DFT results

1. Cs3B6H12Se4Br (P63mc): HSE calculated E_g 5.62 eV
2. Bi2La5O12 (C2/m): r²SCAN mean atomic volume 16.7 A^3/atom
3. Ga10O20PdSr3 (C2/m): r²SCAN single-crystal elastic constant C44 66.1 GPa, single-crystal elastic constant C55 54.5 GPa, single-crystal elastic constant C66 33.5 GPa, single-crystal elastic constant C15 7.9 GPa, single-crystal elastic constant C25 11.3 GPa, single-crystal elastic constant C35 -2.4 GPa
4. LiO4PZn (I-4): SevenNet-l3i5+D3(BJ) (machine-learned potential) frequency of the lowest Γ-point optical mode (negative values denote imaginary frequencies) 160.7 cm⁻¹
5. I4/mcm Ir3Si(110) on Pm-3m Ti3AlN(110): r2SCAN+rVV10 work of separation 6.75 J m⁻², minimum distance across the interface d_min 2.38 Å, contact potential difference Φ(Ir3Si) − Φ(Ti3AlN) 1.51 eV
6. Dy2O3 (P-3m1), interstitial Dy (Dy_i): r2SCAN with HSE06 band edges (remark: 4f levels left out) (3+/2+) triple donor level above the valence band 4.16 eV, (3+/2+) triple donor level below the conduction band 1.59 eV, (2+/+) double donor level above the valence band 4.48 eV, (2+/+) double donor level below the conduction band 1.26 eV, (+/0) donor level above the valence band 4.99 eV, (+/0) donor level below the conduction band 0.76 eV
7. Ba4O6Rh (R-3c): r2SCAN shifted to the HSE06 gap long-wavelength index of refraction 2.28, electronic part of the relative permittivity (ε_el) 5.18, optical constant n at 589 nm 1.84, zero-frequency electronic birefringence Δn(0) 0.137, double refraction for 589 nm light 0.092, absorption threshold for vertical transitions at α = 1 μm⁻¹ 1.57 eV
8. ErPdCu4 (F-43m): r²SCAN mean Bader effective charge Q_B of Er 1.61 e, mean Bader effective charge Q_B of Pd -0.67 e, mean Bader effective charge Q_B of Cu -0.23 e
9. Ba3CdO9Ta2 (P-3m1): r2SCAN shifted to the HSE06 gap long-wavelength index of refraction 2.04, electronic part of the relative permittivity (ε_el) 4.16, optical constant n at 589 nm 2.08, zero-frequency electronic birefringence Δn(0) 0.015, double refraction for 589 nm light 0.017, Abbe coefficient 37
10. Ba2Eu2Sb2O (I4/mmm): r2SCAN+rVV10 plasma frequency 0.56 eV, rms Fermi velocity ⟨v_F²⟩^(1/2) 2.32 ×10⁵ m/s, ρλ 486 ×10⁻¹⁶ Ω m², lowest plasma frequency ω_p 0.38 eV, largest intraband plasma frequency 0.63 eV, electrical resistivity times electron mean free path (ρ·λ) for transport along the best axis 433 ×10⁻¹⁶ Ω m²
11. Zr6VZn5 (Cmmm): r²SCAN plasma frequency 1.59 eV, rms Fermi velocity ⟨v_F²⟩^(1/2) 1.78 ×10⁵ m/s, ρλ 36.9 ×10⁻¹⁶ Ω m², lowest plasma frequency ω_p 1.46 eV, largest intraband plasma frequency 1.74 eV, electrical resistivity times electron mean free path (ρ·λ) for transport along the best axis 31.7 ×10⁻¹⁶ Ω m²
12. chalcopyrite Ga0.5Al0.5P, Al vacancy migration, ion charge: 3, path: the easiest: HSE06 on a learned potential's paths migration barrier E_m 1.81 eV
13. RuSiW (Pnma): r²SCAN mean atomic volume 13.9 A^3/atom
14. CrFe6Mn2 (C2/m): r²SCAN absolute value of the nuclear quadrupole coupling constant of manganese 14.1 MHz, highest Mn NQR frequency 4.03 MHz
15. P6_3/mmc Cr2AlC (0001)/Pnma SrH2 (001) junction: r2SCAN+rVV10 minimum distance across the interface d_min 1.71 Å, dipole-induced potential shift at the interface 3.23 eV
16. As3YZn3 (P6_3/mmc): SevenNet-0 (machine-learned potential) (remark: without LO-TO splitting) highest-frequency Γ mode without LO–TO splitting 247 cm⁻¹
17. Mg3Si4O10(OH)2 (P-1), at 300 K: r2SCAN+rVV10 median speed of the phonons responsible for heat conduction along the hardest heat-flow direction 2.6 km s⁻¹
18. C3N6Sm2(010) surface (C2/m), C3N6Sm2-terminated, with C3N6Sm2 beneath, from the bulk band edges: HSE (remark: 4f levels left out) surface electron affinity χ 2.42 eV
19. C5Si2TiW2 (P3m1): r²SCAN frequency of the lowest Γ-point optical mode (negative values denote imaginary frequencies) 41.66 cm⁻¹
20. AlCaFO4Sr2 (Fmmm), at 300 K: r²SCAN third-order force as a percentage of the second-order force for classical thermal displacements 15, 100 × τ_4ph⁻¹/τ_total⁻¹ for heat-carrying modes 18, coherence contribution to lattice thermal conductivity in percent 26
21. Al4NiPtRu2 (P4/mmm): GGA-PBEsol K_0 203 GPa
22. ordered Hf0.5Zr0.5TiVRu (P-4m2): r2SCAN+D3(BJ) formation energy -0.38 eV per atom
23. CuSb (P63/mmc): r²SCAN mean atomic volume 19.3 A^3/atom
24. Mn2Se6Ta (C2/m): r2SCAN + SOC Ta orbital magnetic moment (spin quantization axis along b) -0.029 μ_B
25. BiPd3 (Pm-3m): r2SCAN+rVV10 mean atomic volume 17.0 A^3/atom
26. ordered Cs0.5Rb0.5AlF4 (R-3): r2SCAN shifted to the HSE06 gap ordinary index n_o at 589 nm (E ⊥ c) 1.36, c-axis refractive index at 589 nm 1.35
27. Ba4Ce3O10 (I4/mmm): r2SCAN shifted to the HSE06 gap absorption threshold for vertical transitions at α = 1 μm⁻¹ 4.82 eV, calculated absorption threshold measured from the band-gap energy 0.48 eV, absorption threshold for vertical transitions at α = 10 μm⁻¹ 5.04 eV, direct absorption coefficient at 589 nm 0.00 per μm, ideal PCE at 0.5 μm absorber thickness (direct transitions only) 0.0 %
28. Bi2GeSe4 (R-3m), negative charge carriers (e⁻): r2SCAN + SOC (remark: The undoped crystal's own electrons and holes change the coefficient by 10 μV/K or more up to 10¹⁹ per cm³ at 600 K and up to 10¹⁹ at 900 K, and the second set's often at heavier doping and lower temperature too. Those values, of which some even have their sign reversed, hang on the gap, and on giving electrons and holes the same relaxation time. r2SCAN usually makes a gap too narrow. HSE06 gives these bands a gap of 0.33 eV) Seebeck coefficient (1e+18 cm⁻³ doping, 900 K) 30 uV/K, Seebeck coefficient (1e+19 cm⁻³ doping, 900 K) -56 uV/K, Seebeck coefficient (1e+20 cm⁻³ doping, 900 K) -143 uV/K
29. Ba2LiMg4O24P4TlW2 (R3): r²SCAN calculated E_g 2.63 eV
30. Ag2GeS4Sr (I222): optB88-vdW hole effective mass m_h* harmonically averaged over directions 0.438 mₑ
31. TiS (P-6m2), at 600 K: r²SCAN (remark: metallic, and in good metals electrons carry most of the heat; the lattice part leaves out scattering by electrons, so may be too high) lattice heat conductivity 31 W m-1 K-1, lattice thermal conductivity κ_pure of isotopically pure material 34 W m-1 K-1, κ_L at 100 nm grain size 22 W m-1 K-1, lattice thermal diffusivity 12 mm²/s, heat capacity at constant volume (C_v) 2.68 MJ/(m³ K), C_v-weighted anharmonic phonon linewidth as % of frequency 0.54
32. Ga2Na2OSe3 (C2), -0.5% uniaxial strain along [010]: r²SCAN total energy per atom referenced to zero strain 0.074 meV per atom, applied uniaxial stress (σ > 0 for tension) -0.213 GPa